We ran PET-MAD-S 1.6 (machine-learned potential) on the (010) surface of Ge2SeTe (space group Cm) (10.1 Å film) and found that its surface energy is 0.40 J m-2.

When orthorhombic YFeAl<sub>2</sub> (170) (space group Cmcm) is calculated with r²SCAN, the surface energy is 1.40 J m-2.

When monoclinic Ga<sub>7</sub>AlSb<sub>4</sub>As<sub>4</sub> (010) (space group Pm) is calculated with r²SCAN+rVV10, the surface energy is 0.74 J m-2.

When the (100) surface of Co3SnB (space group Pm-3m) is calculated with r²SCAN, the surface energy is 1.71 J m-2.

We ran r²SCAN on monoclinic K<sub>2</sub>Sn<sub>2</sub>S<sub>5</sub> (110) (space group C2/c) and found that its surface energy is 0.19 J m-2.

When triclinic Be<sub>2</sub>Al<sub>4</sub>GeSiN<sub>8</sub> (010) (space group P1) is calculated with r²SCAN, the surface energy is 1.84 J m-2.

We ran HISS on monoclinic MnGa<sub>2</sub>O<sub>4</sub> (010) (space group C2/m) (6.0 Å slab) (remark: not the ground state; doubtful: it includes the strain energy of another functional's geometry) and found that its surface energy is 0.96 J m-2.

We ran HISS on monoclinic CsSnSb (110) (space group C2/m) (8.4 Å slab) (remark: doubtful: it includes the strain energy of another functional's geometry) and found that its surface energy is 0.26 J m-2.